First-principles data

Calculations on orthorhombic K2LiTlSb2 in Ibam with r2SCAN+rVV10 yield an EFG V_zz (K) of -0.80 ×10²¹ V/m², a (V_xx − V_yy)/V_zz at the K site of 0.21, a size of the K NMR quadrupolar coupling C_Q of 1.17 MHz, a frequency of the uppermost K NQR line of 0.587 MHz, an EFG V_zz (Li) of -0.06 ×10²¹ V/m² and a (V_xx − V_yy)/V_zz at the Li site of 0.62.
Calculations on orthorhombic BaPbGeO4 in P212121 with r²SCAN yield an EFG V_zz (Ba) of 11.6 ×10²¹ V/m², a (V_xx − V_yy)/V_zz at the Ba site of 0.11, a size of the Ba NMR quadrupolar coupling C_Q of 65.9 MHz, a frequency of the uppermost Ba NQR line of 33.0 MHz, an EFG V_zz (Pb) of -32.4 ×10²¹ V/m² and a (V_xx − V_yy)/V_zz at the Pb site of 0.30.
Calculations on orthorhombic Sc3Au2Zn2 in Cmmm with r²SCAN yield an EFG V_zz (Zn) of 6.36 ×10²¹ V/m², a (V_xx − V_yy)/V_zz at the Zn site of 0.48, a size of the Zn NMR quadrupolar coupling C_Q of 18.8 MHz and a frequency of the uppermost Zn NQR line of 5.40 MHz.
Calculations on monoclinic C13H8BrNOS in P21 with r2SCAN+rVV10 yield an EFG V_zz (Br) of 73.0 ×10²¹ V/m², a (V_xx − V_yy)/V_zz at the Br site of 0.10, a size of the Br NMR quadrupolar coupling C_Q of 545 MHz and a frequency of the uppermost Br NQR line of 273 MHz.
Calculations on Co2VSe4 in C2/m with r²SCAN yield an EFG V_zz (Co) of 1.89 ×10²¹ V/m², a (V_xx − V_yy)/V_zz at the Co site of 0.59, a size of the Co NMR quadrupolar coupling C_Q of 19.2 MHz, a frequency of the uppermost Co NQR line of 3.97 MHz, an EFG V_zz (V) of 2.46 ×10²¹ V/m² and a (V_xx − V_yy)/V_zz at the V site of 0.47.
With r²SCAN, we obtain for Sc12Fe6Bi in Im-3 an EFG V_zz (Sc) of -3.13 ×10²¹ V/m², a (V_xx − V_yy)/V_zz at the Sc site of 0.58, a size of the Sc NMR quadrupolar coupling C_Q of 16.7 MHz, a frequency of the uppermost Sc NQR line of 3.44 MHz, an EFG V_zz (Fe) of -4.23 ×10²¹ V/m² and a (V_xx − V_yy)/V_zz at the Fe site of 0.15.
Calculations on trigonal Ca2H3Br in P-3m1 with r²SCAN yield an EFG V_zz (Ca) of 1.74 ×10²¹ V/m², a (V_xx − V_yy)/V_zz at the Ca site of 0.00, a size of the Ca NMR quadrupolar coupling C_Q of 1.72 MHz, a frequency of the uppermost Ca NQR line of 0.368 MHz, an EFG V_zz (Br) of 5.47 ×10²¹ V/m² and a (V_xx − V_yy)/V_zz at the Br site of 0.00.
With r²SCAN, we obtain for tetragonal NiRh4Pt3 in I4/mmm an EFG V_zz (Ni) of -3.21 ×10²¹ V/m², a (V_xx − V_yy)/V_zz at the Ni site of 0.00, a size of the Ni NMR quadrupolar coupling C_Q of 12.6 MHz, a frequency of the uppermost Ni NQR line of 6.28 MHz and an EFG V_zz (Rh) of -0.43 ×10²¹ V/m².
Calculations on rhombohedral Mg2TaVO6 in R3 with r2SCAN+U yield an EFG V_zz (Ta) of 4.48 ×10²¹ V/m², a (V_xx − V_yy)/V_zz at the Ta site of 0.01, a size of the Ta NMR quadrupolar coupling C_Q of 344 MHz, a frequency of the uppermost Ta NQR line of 73.6 MHz, an EFG V_zz (V) of 8.14 ×10²¹ V/m² and a (V_xx − V_yy)/V_zz at the V site of 0.01.
Calculations on hexagonal Y2NS in P63/mmc with r²SCAN yield an EFG V_zz (S) of 2.74 ×10²¹ V/m², a (V_xx − V_yy)/V_zz at the S site of 0.00, a size of the S NMR quadrupolar coupling C_Q of 4.60 MHz and a frequency of the uppermost S NQR line of 2.30 MHz.
With r²SCAN, we obtain for hexagonal Y2RhSi3 in P63/mmc an EFG V_zz (Rh) of 10.7 ×10²¹ V/m², a (V_xx − V_yy)/V_zz at the Rh site of 0.00, an EFG V_zz (Si) of -2.01 ×10²¹ V/m² and a (V_xx − V_yy)/V_zz at the Si site of 0.39.
With r²SCAN, we obtain for hexagonal InNbS2 in P-6m2 an EFG V_zz (In) of 7.73 ×10²¹ V/m², a (V_xx − V_yy)/V_zz at the In site of 0.00, a size of the In NMR quadrupolar coupling C_Q of 144 MHz, a frequency of the uppermost In NQR line of 24.1 MHz, an EFG V_zz (Nb) of -3.74 ×10²¹ V/m² and a (V_xx − V_yy)/V_zz at the Nb site of 0.00.
Calculations on trigonal TlNb(AsO4)2 in P-3m1 with r²SCAN yield an EFG V_zz (As) of -13.3 ×10²¹ V/m², a (V_xx − V_yy)/V_zz at the As site of 0.00, a size of the As NMR quadrupolar coupling C_Q of 100 MHz and a frequency of the uppermost As NQR line of 50.0 MHz.
With r2SCAN+rVV10, we obtain for hexagonal CeHBrCl in P63mc an EFG V_zz (H) of -0.42 ×10²¹ V/m², a (V_xx − V_yy)/V_zz at the H site of 0.00, a size of the H NMR quadrupolar coupling C_Q of 0.029 MHz, a frequency of the uppermost H NQR line of 0.022 MHz, an EFG V_zz (Br) of 2.21 ×10²¹ V/m² and a (V_xx − V_yy)/V_zz at the Br site of 0.10.
Calculations on orthorhombic ZnV3O7 in Pnma with r2SCAN+U yield an EFG V_zz (Zn) of 6.37 ×10²¹ V/m², a (V_xx − V_yy)/V_zz at the Zn site of 0.21, a size of the Zn NMR quadrupolar coupling C_Q of 18.8 MHz and a frequency of the uppermost Zn NQR line of 5.59 MHz.
Calculations on orthorhombic LaMgAuGa2 in Imm2 with r²SCAN yield an EFG V_zz (La) of 9.67 ×10²¹ V/m², a (V_xx − V_yy)/V_zz at the La site of 0.14, a size of the La NMR quadrupolar coupling C_Q of 48.2 MHz, a frequency of the uppermost La NQR line of 10.3 MHz, an EFG V_zz (Mg) of -1.13 ×10²¹ V/m² and a (V_xx − V_yy)/V_zz at the Mg site of 0.58.
Calculations on monoclinic SrCa2CdBr8 in P2/m with r2SCAN+rVV10 yield an EFG V_zz (Sr) of 2.22 ×10²¹ V/m², a (V_xx − V_yy)/V_zz at the Sr site of 0.84, a size of the Sr NMR quadrupolar coupling C_Q of 16.4 MHz, a frequency of the uppermost Sr NQR line of 2.56 MHz, an EFG V_zz (Ca) of -0.58 ×10²¹ V/m² and a (V_xx − V_yy)/V_zz at the Ca site of 0.56.
With r2SCAN+U, we obtain for rhombohedral AgV(SO4)2 in R-3 an EFG V_zz (S) of -3.13 ×10²¹ V/m², a (V_xx − V_yy)/V_zz at the S site of 0.00, a size of the S NMR quadrupolar coupling C_Q of 5.25 MHz and a frequency of the uppermost S NQR line of 2.63 MHz.
With r²SCAN, we obtain for monoclinic Ni3Cu2Ga2 in C2/m an EFG V_zz (Cu) of -2.65 ×10²¹ V/m², a (V_xx − V_yy)/V_zz at the Cu site of 0.51, a size of the Cu NMR quadrupolar coupling C_Q of 14.1 MHz, a frequency of the uppermost Cu NQR line of 7.34 MHz, an EFG V_zz (Ga) of 4.22 ×10²¹ V/m² and a (V_xx − V_yy)/V_zz at the Ga site of 0.04.
With r²SCAN, we obtain for tetragonal Mg3In in I4/mmm an EFG V_zz (In) of 3.51 ×10²¹ V/m², a (V_xx − V_yy)/V_zz at the In site of 0.00, a size of the In NMR quadrupolar coupling C_Q of 65.5 MHz and a frequency of the uppermost In NQR line of 10.9 MHz.
Calculations on MgPd6In8 in R-3 with r²SCAN yield an EFG V_zz (Mg) of 2.46 ×10²¹ V/m², a (V_xx − V_yy)/V_zz at the Mg site of 0.00, a size of the Mg NMR quadrupolar coupling C_Q of 11.9 MHz, a frequency of the uppermost Mg NQR line of 3.56 MHz, an EFG V_zz (Pd) of -1.98 ×10²¹ V/m² and a (V_xx − V_yy)/V_zz at the Pd site of 0.53.
Calculations on Ti2Cu2GeSiAs2 in P-4m2 with r²SCAN yield an EFG V_zz (Ti) of -0.26 ×10²¹ V/m², a (V_xx − V_yy)/V_zz at the Ti site of 0.55, a size of the Ti NMR quadrupolar coupling C_Q of 1.53 MHz, a frequency of the uppermost Ti NQR line of 0.318 MHz, an EFG V_zz (Ge) of -9.28 ×10²¹ V/m² and a (V_xx − V_yy)/V_zz at the Ge site of 0.00.
With r²SCAN, we obtain for cubic Mg4Rh7Sb6 in Im-3m an EFG V_zz (Mg) of 2.56 ×10²¹ V/m², a (V_xx − V_yy)/V_zz at the Mg site of 0.00, a size of the Mg NMR quadrupolar coupling C_Q of 12.3 MHz, a frequency of the uppermost Mg NQR line of 3.70 MHz, an EFG V_zz (Sb) of -2.10 ×10²¹ V/m² and a (V_xx − V_yy)/V_zz at the Sb site of 0.00.
With r²SCAN, we obtain for hexagonal DyPdPb in P-62m an EFG V_zz (Pb) of -20.6 ×10²¹ V/m² and a (V_xx − V_yy)/V_zz at the Pb site of 0.25.
Calculations on monoclinic CsRbGeTe2Se in C2/m with r2SCAN+rVV10 yield an EFG V_zz (Se) of -34.5 ×10²¹ V/m² and a (V_xx − V_yy)/V_zz at the Se site of 0.40.
Calculations on tetragonal BaNiIrAs2 in I-4m2 with r²SCAN yield an EFG V_zz (Ba) of -7.69 ×10²¹ V/m², a (V_xx − V_yy)/V_zz at the Ba site of 0.00, a size of the Ba NMR quadrupolar coupling C_Q of 43.9 MHz, a frequency of the uppermost Ba NQR line of 21.9 MHz, an EFG V_zz (Ni) of -2.61 ×10²¹ V/m² and a (V_xx − V_yy)/V_zz at the Ni site of 0.00.
Calculations on monoclinic La6P2Se3S in C2/m with r2SCAN+rVV10 yield an EFG V_zz (P) of 0.33 ×10²¹ V/m², a (V_xx − V_yy)/V_zz at the P site of 0.55, an EFG V_zz (S) of -0.45 ×10²¹ V/m², a (V_xx − V_yy)/V_zz at the S site of 0.38, a size of the S NMR quadrupolar coupling C_Q of 0.754 MHz and a frequency of the uppermost S NQR line of 0.386 MHz.
Calculations on monoclinic Sr2PdGe2 in C2/m with r²SCAN yield an EFG V_zz (Pd) of 13.3 ×10²¹ V/m², a (V_xx − V_yy)/V_zz at the Pd site of 0.20, a size of the Pd NMR quadrupolar coupling C_Q of 213 MHz and a frequency of the uppermost Pd NQR line of 63.3 MHz.
With r2SCAN+rVV10, we obtain for monoclinic Na2PTe3 in C2/m an EFG V_zz (P) of 1.42 ×10²¹ V/m² and a (V_xx − V_yy)/V_zz at the P site of 0.31.
With r2SCAN+rVV10, we obtain for tetragonal Cs2K2TiO4 in I-42m an EFG V_zz (O) of 0.64 ×10²¹ V/m², a (V_xx − V_yy)/V_zz at the O site of 0.63, a size of the O NMR quadrupolar coupling C_Q of 0.398 MHz and a frequency of the uppermost O NQR line of 0.112 MHz.
Calculations on Nb4MnPt5 in P4/mmm with r²SCAN yield an EFG V_zz (Mn) of -0.33 ×10²¹ V/m², a (V_xx − V_yy)/V_zz at the Mn site of 0.00, a size of the Mn NMR quadrupolar coupling C_Q of 2.65 MHz and a frequency of the uppermost Mn NQR line of 0.796 MHz.
Calculations on AgBiCu2F8 in I422 with r2SCAN+U yield an EFG V_zz (Ag) of 2.56 ×10²¹ V/m², a (V_xx − V_yy)/V_zz at the Ag site of 0.00, an EFG V_zz (Bi) of 0.41 ×10²¹ V/m², a (V_xx − V_yy)/V_zz at the Bi site of 0.00, a size of the Bi NMR quadrupolar coupling C_Q of 4.19 MHz and a frequency of the uppermost Bi NQR line of 0.698 MHz.